Computed values

r²SCAN+DMFT at 600 K with a fixed double counting run on Nb₄AlC₂ (No. 63) finished: magnetic-ion PDOS normalized to the total DOS at the poorer DMFT gap edge (0 when the gap is absent or determined by a wide band) = 0.00 %
r2SCAN run on Rh₃Zn₂Si₂ (No. 166) finished: main component Vzz of the EFG tensor at Zn = -3.30 ×10²¹ V/m², ηQ(Zn) = 0.00, magnitude of the Zn quadrupole coupling constant = 9.73 MHz, highest nuclear quadrupole resonance frequency of zinc = 2.92 MHz, main component Vzz of the EFG tensor at Si = 4.17 ×10²¹ V/m², ηQ(Si) = 0.00
r2SCAN run on Fe₆Ge₂B (No. 189) finished: μ_Ge = -0.09 μ_B, μ_B = -0.20 μ_B
r²SCAN+rVV10 run on Sn₅Se₄ (No. 14) finished: stiffness coefficient c11 = 43.7 GPa, stiffness coefficient c12 = 22.1 GPa, stiffness coefficient c13 = 15.9 GPa, stiffness coefficient c22 = 41.6 GPa, stiffness coefficient c23 = 24.5 GPa, stiffness coefficient c33 = 51.0 GPa